Simulation summary

r2SCAN+U predicts that cubic Rb4CaMn3F12 (Im-3m, cubic) has an average volume of rubidium atoms by Bader partitioning of 24.0 Å3, an average volume of calcium atoms by Bader partitioning of 11.0 Å3, an average volume of manganese atoms by Bader partitioning of 9.8 Å3 and an average volume of fluorine atoms by Bader partitioning of 15.0 Å3. r²SCAN predicts that trigonal LiAgZrF6 (P-31c, trigonal) has an average volume of lithium atoms by Bader partitioning of 3.0 Å3, an average volume of silver atoms by Bader partitioning of 20.3 Å3, an average volume of zirconium atoms by Bader partitioning of 9.9 Å3 and an average volume of fluorine atoms by Bader partitioning of 15.7 Å3. r²SCAN gives Er3InN (Pm-3m) an average volume of erbium atoms by Bader partitioning of 17.4 Å3, an average volume of indium atoms by Bader partitioning of 39.1 Å3 and an average volume of nitrogen atoms by Bader partitioning of 14.4 Å3. r2SCAN+rVV10 gives orthorhombic Rb5AsSe4Cl2 (Amm2, orthorhombic) an average volume of rubidium atoms by Bader partitioning of 29.2 Å3, an average volume of arsenic atoms by Bader partitioning of 17.7 Å3, an average volume of selenium atoms by Bader partitioning of 42.0 Å3 and an average volume of chlorine atoms by Bader partitioning of 38.5 Å3. r²SCAN gives hexagonal Ca3RhIn3Ge2 (P-62m, hexagonal) an average volume of calcium atoms by Bader partitioning of 14.2 Å3, an average volume of rhodium atoms by Bader partitioning of 25.8 Å3, an average volume of indium atoms by Bader partitioning of 24.5 Å3 and an average volume of germanium atoms by Bader partitioning of 31.5 Å3. r²SCAN predicts that CaLa2HfP4 (P2/m) has an average volume of calcium atoms by Bader partitioning of 13.1 Å3, an average volume of lanthanum atoms by Bader partitioning of 21.8 Å3, an average volume of hafnium atoms by Bader partitioning of 14.6 Å3 and an average volume of phosphorus atoms by Bader partitioning of 30.4 Å3. r2SCAN+rVV10 predicts that triclinic K6InBi3 (P-1, triclinic) has an average volume of potassium atoms by Bader partitioning of 26.6 Å3, an average volume of indium atoms by Bader partitioning of 37.8 Å3 and an average volume of bismuth atoms by Bader partitioning of 72.0 Å3. r²SCAN gives Sr4AlTaO8 (Cmmm) an average volume of strontium atoms by Bader partitioning of 16.3 Å3, an average volume of aluminum atoms by Bader partitioning of 3.2 Å3, an average volume of tantalum atoms by Bader partitioning of 8.6 Å3 and an average volume of oxygen atoms by Bader partitioning of 14.0 Å3. r²SCAN predicts that orthorhombic Y2NiTe (Cmcm, orthorhombic) has an average volume of yttrium atoms by Bader partitioning of 17.3 Å3, an average volume of nickel atoms by Bader partitioning of 26.0 Å3 and an average volume of tellurium atoms by Bader partitioning of 38.9 Å3. r2SCAN+U gives monoclinic Ni3Ti3Te2O16 (Cm, monoclinic) an average volume of nickel atoms by Bader partitioning of 8.3 Å3, an average volume of titanium atoms by Bader partitioning of 6.9 Å3, an average volume of tellurium atoms by Bader partitioning of 8.6 Å3 and an average volume of oxygen atoms by Bader partitioning of 13.3 Å3. r2SCAN+U gives K4Mn3F12 (I41/amd) an average volume of potassium atoms by Bader partitioning of 19.1 Å3, an average volume of manganese atoms by Bader partitioning of 8.1 Å3 and an average volume of fluorine atoms by Bader partitioning of 15.2 Å3. r²SCAN gives orthorhombic Ca2NiSn3 (Fmmm, orthorhombic) an average volume of calcium atoms by Bader partitioning of 15.6 Å3, an average volume of nickel atoms by Bader partitioning of 22.3 Å3 and an average volume of tin atoms by Bader partitioning of 34.8 Å3. r²SCAN predicts that monoclinic Cu5Au6Al (P2/m, monoclinic) has an average volume of copper atoms by Bader partitioning of 11.1 Å3, an average volume of gold atoms by Bader partitioning of 19.2 Å3 and an average volume of aluminum atoms by Bader partitioning of 6.1 Å3. r²SCAN predicts that tetragonal HfRh2Ir (P4/mmm, tetragonal) has an average volume of hafnium atoms by Bader partitioning of 11.3 Å3, an average volume of rhodium atoms by Bader partitioning of 15.6 Å3 and an average volume of iridium atoms by Bader partitioning of 18.0 Å3. r²SCAN gives Y2Pt3AgSi4 (P-4m2) an average volume of yttrium atoms by Bader partitioning of 15.1 Å3, an average volume of platinum atoms by Bader partitioning of 25.0 Å3, an average volume of silver atoms by Bader partitioning of 18.1 Å3 and an average volume of silicon atoms by Bader partitioning of 12.8 Å3. r2SCAN+rVV10 gives triclinic H14SiC4N2F6 (P-1, triclinic) an average volume of nitrogen atoms by Bader partitioning of 11.3 Å3, an average volume of hydrogen atoms by Bader partitioning of 4.7 Å3, an average volume of silicon atoms by Bader partitioning of 2.3 Å3, an average volume of carbon atoms by Bader partitioning of 8.0 Å3 and an average volume of fluorine atoms by Bader partitioning of 14.4 Å3. r2SCAN+rVV10 predicts that monoclinic CeAg2HgCl8 (P2/m, monoclinic) has an average volume of silver atoms by Bader partitioning of 19.1 Å3, an average volume of cerium atoms by Bader partitioning of 17.8 Å3, an average volume of mercury atoms by Bader partitioning of 21.3 Å3 and an average volume of chlorine atoms by Bader partitioning of 29.2 Å3. r2SCAN+rVV10 gives orthorhombic Sn2Se2S (Immm, orthorhombic) an average volume of tin atoms by Bader partitioning of 18.9 Å3, an average volume of selenium atoms by Bader partitioning of 31.0 Å3 and an average volume of sulfur atoms by Bader partitioning of 27.8 Å3. r²SCAN predicts that AlVO4 (P-1) has an average volume of aluminum atoms by Bader partitioning of 3.3 Å3, an average volume of vanadium atoms by Bader partitioning of 7.4 Å3 and an average volume of oxygen atoms by Bader partitioning of 15.0 Å3. r²SCAN gives orthorhombic Y3NiGa10 (Pmmm, orthorhombic) an average volume of yttrium atoms by Bader partitioning of 16.9 Å3, an average volume of nickel atoms by Bader partitioning of 14.3 Å3 and an average volume of gallium atoms by Bader partitioning of 19.7 Å3. r²SCAN predicts that hexagonal IrZn2Ga (P6_3/mmc, hexagonal) has an average volume of iridium atoms by Bader partitioning of 21.6 Å3, an average volume of zinc atoms by Bader partitioning of 13.1 Å3 and an average volume of gallium atoms by Bader partitioning of 13.7 Å3. r²SCAN gives monoclinic LiPbYS3 (C2/m, monoclinic) an average volume of lithium atoms by Bader partitioning of 3.9 Å3, an average volume of lead atoms by Bader partitioning of 24.3 Å3, an average volume of yttrium atoms by Bader partitioning of 14.3 Å3 and an average volume of sulfur atoms by Bader partitioning of 30.9 Å3. r²SCAN gives Zr2AlC MAX phase (P6_3/mmc, hexagonal) an average volume of zirconium atoms by Bader partitioning of 14.5 Å3, an average volume of aluminum atoms by Bader partitioning of 26.1 Å3 and an average volume of carbon atoms by Bader partitioning of 14.5 Å3. r2SCAN+U+rVV10 predicts that triclinic NH4FeBr3 (P1, triclinic) has an average volume of nitrogen atoms by Bader partitioning of 16.2 Å3, an average volume of hydrogen atoms by Bader partitioning of 3.2 Å3, an average volume of iron atoms by Bader partitioning of 11.6 Å3 and an average volume of bromine atoms by Bader partitioning of 35.7 Å3. r²SCAN predicts that rhombohedral CrTi3S6 (R-3, rhombohedral) has an average volume of chromium atoms by Bader partitioning of 10.2 Å3, an average volume of titanium atoms by Bader partitioning of 9.1 Å3 and an average volume of sulfur atoms by Bader partitioning of 23.3 Å3. r²SCAN gives trigonal Sc2Rh12Si7 (P-3, trigonal) an average volume of scandium atoms by Bader partitioning of 11.2 Å3, an average volume of rhodium atoms by Bader partitioning of 17.2 Å3 and an average volume of silicon atoms by Bader partitioning of 10.4 Å3. r2SCAN+U predicts that monoclinic La4CuNiO8 (C2/m, monoclinic) has an average volume of lanthanum atoms by Bader partitioning of 18.1 Å3, an average volume of copper atoms by Bader partitioning of 8.3 Å3, an average volume of nickel atoms by Bader partitioning of 7.9 Å3 and an average volume of oxygen atoms by Bader partitioning of 12.7 Å3. r²SCAN gives Sr4CaYCu4Ga2O14 (C2) an average volume of strontium atoms by Bader partitioning of 16.1 Å3, an average volume of calcium atoms by Bader partitioning of 10.8 Å3, an average volume of yttrium atoms by Bader partitioning of 11.8 Å3, an average volume of copper atoms by Bader partitioning of 9.6 Å3, an average volume of gallium atoms by Bader partitioning of 9.7 Å3 and an average volume of oxygen atoms by Bader partitioning of 13.4 Å3. r²SCAN predicts that SrYCuSe3 (Cmcm) has an average volume of strontium atoms by Bader partitioning of 19.5 Å3, an average volume of yttrium atoms by Bader partitioning of 14.8 Å3, an average volume of copper atoms by Bader partitioning of 14.6 Å3 and an average volume of selenium atoms by Bader partitioning of 32.7 Å3. r2SCAN+rVV10 gives monoclinic HfTi4Te8 (C2, monoclinic) an average volume of hafnium atoms by Bader partitioning of 15.0 Å3, an average volume of titanium atoms by Bader partitioning of 11.6 Å3 and an average volume of tellurium atoms by Bader partitioning of 36.3 Å3. r2SCAN+rVV10 predicts that triclinic C9H10N4O2S (P-1, triclinic) has an average volume of carbon atoms by Bader partitioning of 9.4 Å3, an average volume of hydrogen atoms by Bader partitioning of 5.0 Å3, an average volume of oxygen atoms by Bader partitioning of 16.4 Å3, an average volume of nitrogen atoms by Bader partitioning of 12.3 Å3 and an average volume of sulfur atoms by Bader partitioning of 30.1 Å3. r²SCAN gives trigonal Sc10Ge6C (P-31m, trigonal) an average volume of scandium atoms by Bader partitioning of 12.1 Å3, an average volume of germanium atoms by Bader partitioning of 30.7 Å3 and an average volume of carbon atoms by Bader partitioning of 19.2 Å3.